Computed values

Formula & Space group & Theory & Remark & Formation energy per atom [eV/atom] \\
\hline
BeAu2I3Br & Cm & DFT-LDA & doubtful: it includes the strain energy of another functional's geometry & -0.5 \\
Ti4PtAg & P4/mmm & AM05 & doubtful: it includes the strain energy of another functional's geometry & -0.4 \\
Li2Al2CrSbO8 & Cm & r²SCAN+U & - & -2.6 \\
Ba4N2HI & R-3m & r²SCAN+rVV10 & - & -1.0 \\